Computed values

PBEsol+DMFT predicts that B2 FeSi has a γ$_{el}$ of 1.960 mJ/(mol K²). In the lab, FeSi (cubic, P213) shows a Sommerfeld coefficient of 5.1 mJ/(mol K²) (linear term below 0.1 K, from defect-induced carriers). PBEsol+DMFT predicts that C3 O2 Ti6 (space group C2/m, No. 12) has a γ$_{el}$ of 10.19 mJ/(mol K²). PBEsol+DMFT gives Co1 P2 Ru1 Ti1 (space group I-4m2, No. 119) a γ$_{el}$ of 7.415 mJ/(mol K²). PBEsol+DMFT gives the (100) surface plane of Co2 Ge2 Lu1 (space group I4/mmm, No. 139) (3.9 Å film) a γ$_{el}$ of 16.035 mJ/(mol K²). PBEsol+DMFT predicts that Cu1 O4 Y2 (space group I4/mmm, No. 139) has a γ$_{el}$ of 3.626 mJ/(mol K²). PBEsol+DMFT predicts that Mo1 Nb2 Rh1 (space group Fm-3m, No. 225) has a γ$_{el}$ of 12.328 mJ/(mol K²). PBEsol+DMFT predicts that the (110) surface plane of Ge1 Pt1 Ru3 Si3 (space group P4mm, No. 99) (4.2 Å film) has a γ$_{el}$ of 12.264 mJ/(mol K²). PBEsol+DMFT predicts that Co1 Te4 Ti2 (space group C2/m, No. 12) has a γ$_{el}$ of 26.502 mJ/(mol K²).